Calculated properties

crystal  symmetry  case  theory  remark  result
trititanium aluminide (Ti₃Al)  Pmmn, #59  -  r²SCAN+D3(BJ)+SOC  -  density of states N(E) averaged over approximately EF ± 0.2 eV 0.808 states/eV per atom
TaAgZn₂  P4mm, #99  -  HSE12  -  density of states N(E) averaged over approximately EF ± 0.2 eV 0.239 states/eV per atom; ⟨vF⟩ 9.143 10⁵ m/s
Ta₃Hg  Pm-3n, #223  -  vdW-DF-cx  doubtful  density of states N(E) averaged over approximately EF ± 0.2 eV 1.572 states/eV per atom
Lu₂CuAl₃  Cm, #8  -  HSE06 hybrid DFT  -  density of states N(E) averaged over approximately EF ± 0.2 eV 0.488 states/eV per atom; Voigt–Reuss–Hill shear modulus 54.49 GPa; Young's modulus E in the Hill approximation 134.0 GPa; Voigt-Reuss-Hill Poisson ratio ν_VRH 0.230; longitudinal sound velocity vl (polycrystalline) 4.702 km/s; speed of sound (shear waves, polycrystal) 2.786 km/s
HgGe₂SnS₄  Cmmm, #65  -  DFT-LDA  -  density of states N(E) averaged over approximately EF ± 0.2 eV 0.172 states/eV per atom
Sr2CuIn3  Cm  -  HISS  -  density of states N(E) averaged over approximately EF ± 0.2 eV 0.408 states/eV per atom
Ir₂GaAl  P4/mmm, #123  -  r2SCAN meta-GGA  -  density of states N(E) averaged over approximately EF ± 0.2 eV 0.342 states/eV per atom; ⟨vF⟩ 3.608 10⁵ m/s; intraband plasma frequency ωp (isotropic average) 4.614 eV; intraband plasma energy for polarisation parallel to the basal plane 4.748 eV; free-carrier plasma energy in the c direction 4.336 eV; direction-averaged ρλ 20.28 10⁻¹⁶ Ω m²
TaCoNiAl  F-43m, #216  -  r²SCAN+SOC  -  density of states N(E) averaged over approximately EF ± 0.2 eV 0.924 states/eV per atom
AgO₂F  C222₁, #20  -  DFT-LDA  -  density of states N(E) averaged over approximately EF ± 0.2 eV 0.197 states/eV per atom
Rh₈Cu  I4/mmm, #139  at p = 8 GPa  MS2  -  density of states N(E) averaged over approximately EF ± 0.2 eV 1.518 states/eV per atom
InTe₂  P-3m1, #164  under biaxial strain of +1% in the (10-10) plane, other dimensions fixed  GGA-PBEsol  -  density of states N(E) averaged over approximately EF ± 0.2 eV 0.559 states/eV per atom; ⟨vF⟩ 7.804 10⁵ m/s; energy difference ΔE with respect to the unstrained lattice 2.157 meV/atom; mean in-plane stress (negative in compression) 1.103 GPa
MoCS  Cmc2₁, #36  -  r2SCAN meta-GGA  -  density of states N(E) averaged over approximately EF ± 0.2 eV 0.196 states/eV per atom
HfZrS₃Te  Cm, #8  (100) in-plane biaxial strain of -0.75%  r²SCAN+SOC  -  density of states N(E) averaged over approximately EF ± 0.2 eV 0.071 states/eV per atom
CaZn₃Al  I4mm, #107  -  r2SCAN meta-GGA  -  density of states N(E) averaged over approximately EF ± 0.2 eV 0.389 states/eV per atom
Ti₂Pt₂NiCuAl₂  P-4m2, #115  uniaxially strained by -2% along [001]  HSE06 hybrid DFT  -  density of states N(E) averaged over approximately EF ± 0.2 eV 0.388 states/eV per atom; energy difference ΔE with respect to the unstrained lattice 0.836 meV/atom; σ (uniaxial, tension positive) -0.614 GPa
Hg₄S₃Se  I4/mmm, #139  -  DFT-LDA  -  density of states N(E) averaged over approximately EF ± 0.2 eV 0.487 states/eV per atom
CrB-type zirconium monosilicide  -  +2.4% uniaxial deformation along [010], cell otherwise fixed  r²SCAN+SOC  -  density of states N(E) averaged over approximately EF ± 0.2 eV 0.276 states/eV per atom; ⟨vF⟩ 5.182 10⁵ m/s; energy difference ΔE with respect to the unstrained lattice 10.00 meV/atom; σ (uniaxial, tension positive) 7.315 GPa
Hf₄AlCN₄  I4mm, #107  with the lattice vectors of Hf₄CrCN₄  GGA-PBEsol  -  density of states N(E) averaged over approximately EF ± 0.2 eV 0.215 states/eV per atom
Ca₃InO  Pm-3m, #221  -  WC  -  density of states N(E) averaged over approximately EF ± 0.2 eV 0.716 states/eV per atom
RuPd₂NiGe₂  P-4m2, #115  -  r2SCAN meta-GGA  -  density of states N(E) averaged over approximately EF ± 0.2 eV 0.735 states/eV per atom
Co₂Mo₂Si₃Ge  P4mm, #99  -  GGA-PBEsol  -  density of states N(E) averaged over approximately EF ± 0.2 eV 0.793 states/eV per atom
Sn₃Sb₂As(110)  I4/mmm, #139  12.0 Å slab  r²SCAN+SOC  -  density of states N(E) averaged over approximately EF ± 0.2 eV 0.362 states/eV per atom
Ir₂RhAl₃  Cmmm, #65  -  optB88-vdW  -  density of states N(E) averaged over approximately EF ± 0.2 eV 0.353 states/eV per atom
Ta₄Nb₃  P6/mmm, #191  (0001) in-plane biaxial strain of -1.2%  SCAN  -  density of states N(E) averaged over approximately EF ± 0.2 eV 0.855 states/eV per atom